First-principles data

compound, space group, theory, mean longitudinal polar phonon [meV]
Mg4B6O12S, "I-43m, cubic", r²SCAN, 83